DFT results

Task: estimate the DFT-r2SCAN result for tetragonal Ge8 Mn1 Ru3 in P4/mmm, no. 123.
Answer: E_f -0.09 eV/atom

Q: What does DFT-HSE06 give for beta-PbO (+3.6% biaxial (100) strain at constant perpendicular cell length)?
A: The theoretical bandgap energy is 3.00 eV.
Experimentally, unstrained PbO (β-PbO massicot, orthorhombic, Pbcm) has a band gap of 2.7 eV.

Q: What does DFT-r2SCAN give for cubic Pd1 Si1 Sr1 in P213, no. 198 (remark: metallic, and in good metals electrons carry most of the heat)?
A: The electron thermal conductivity k_e at 300 K (WF law) is 25 W/m-K, the bulk/shear modulus ratio is 2.99, the longitudinal sound velocity is 4.51 km/s, the shear-wave speed c_s is 2.17 km/s, the Debye velocity is 2.44 km/s, the Debye temperature θ_D is 255 K and the minimum phonon thermal conductivity is 0.61 W/m-K.

Task: estimate the DFT-r2SCAN result for monoclinic Co1 La1 Y1 in Cm, no. 8.
Answer: La-5d N(E_F) per eV per La atom 0.72, La-4f N(E_F) per eV per La atom 0.092, Y-4d N(E_F) per eV per Y atom 0.77 and Co-3d N(E_F) per eV per Co atom 0.30

Q: What does DFT-r2SCAN give for a VB contact on GaN (0001)?
A: The interfacial energy σ is 1.95 J m-2.

Q: What does DFT-PBEsol give for Nb2AlC MAX phase in P63/mmc, no. 194 (+2.4% axial strain in the [11-20] direction)?
A: The density of electronic states g(E) within roughly 0.2 eV on either side of the Fermi level is 0.401 states/eV per atom, the energy relative to the unstrained structure is 6.433 meV atom⁻¹ and the σ (uniaxial, tension positive) is 6.074 GPa.

Task: estimate the vdW-DF2 result for hexagonal ordered Ga0.5Al0.5S in P-6m2, no. 187.
Answer: theoretical bandgap energy 1.29 eV

Task: estimate the HSE06+D3 result for orthorhombic F6 N1 O2 P1 in Cmmm, no. 65 (P = 1 GPa).
Answer: lowest optical-branch frequency at the BZ center (negative for an imaginary mode) 34.40 cm^-1

Task: estimate the DFT-r2SCAN result for tetragonal Al1 Co1 Ta4 in P4/mcc, no. 124 (remark: metallic, and in good metals electrons carry most of the heat).
Answer: bulk/shear modulus ratio 1.89, longitudinal sound velocity 5.01 km/s, shear-wave speed c_s 2.79 km/s, Debye velocity 3.11 km/s, Debye temperature θ_D 365 K and minimum phonon thermal conductivity 0.92 W/m-K

Task: estimate the r²SCAN and r²SCAN+rVV10 result for monoclinic C3H5LiO2 in P21/c, no. 14.
Answer: low-frequency dielectric constant 3.2

Task: estimate the r²SCAN shifted to the HSE06 gap result for monoclinic Hf1 Li4 O6 Pt1 in C2, no. 5.
Answer: E_onset (direct absorption, α = 1/μm) 4.32 eV, theoretical E_onset − E_g 0.25 eV, E_onset (direct absorption, α = 10/μm) 4.47 eV, direct absorption coefficient at 589 nm 0.00 per μm and ideal solar cell efficiency η (thickness L = 0.5 μm, direct absorption) 0.0 %

Task: estimate the DFT-PBEsol result for tetragonal Br4 Hg1 Li2 in I-42m, no. 121 (P = 0.5 GPa).
Answer: V/N 27.3 Å3/atom

Task: estimate the DFT-PBEsol result for rhombohedral Hf2 Li1 O6 Sc1 in R3, no. 146 (constrained to the LiScPb2O6 lattice) (remark: doubtful).
Answer: hole effective mass (harmonic mean over directions) 4.111 m₀

Task: estimate the DFT-r2SCAN result for tetragonal Al1 Ca1 Mg1 Pt2 in I-4m2, no. 119.
Answer: (ρλ)_max (worst transport axis) 14.2 ×10⁻¹⁶ Ω m²

Task: estimate the DFT-r2SCAN result for monoclinic Cl1 O3 Sm1 Ti1 in C2/m, no. 12.
Answer: hole eff. mass (12° from a) 2.4 m₀, m_h* (∥ b) 5.5 m₀ and m_h* (12° from c*) 7.3 m₀

Q: What does DSH give for trigonal Ba2 Br1 Cl1 H2 O2 in P3m1, no. 156 (constrained to the Sr2H2O2ClBr lattice)?
A: The theoretical bandgap energy is 8.00 eV.